Simulation summary

formula; symmetry; method; remark; result
Li2Al3; I4_1/amd; r²SCAN; -; net magnetisation 0.00 μB per formula unit
Sm2PtO4; Cmce; r²SCAN; 4f moments left out; magnetic moment 0.00 μB per formula unit
Ba24CoSn7O40; I-4; r²SCAN; the magnetic order is undecided; net magnetic moment 5.00 μB/formula unit
Sc3AuC; Pm-3m; r²SCAN; -; total spin moment per formula unit 1.33 μB
PdCo; P3m1; GGA-PBE; another spin order may be lower; total spin moment 2.13 μB/formula unit
Nb5Ge; Cmmm; BEEF-vdW; -; magnetic moment per formula unit 0.00 μB
U2O2Te; I4/mmm; r²SCAN; -; magnetic moment 6.0 μB per formula unit
Sn2Sb; R-3m; r2SCAN+rVV10; -; total spin moment 0.00 μB/formula unit
SmYO2Br2; Imma; rVV10; another spin order may be lower; total magnetic moment per formula unit 5.00 μB
SnPo; R-3m; r2SCAN+rVV10; -; magnetic moment per formula unit 0.00 μB
Sr7AgZr8(BO3)16; P-1; r2SCAN0; the magnetic order is undecided; magnetic moment 1.00 μB/formula unit
Co2Pt2GaGe; P-6m2; GGA-PBEsol; another spin order may be lower; magnetic moment per formula unit 2.26 μB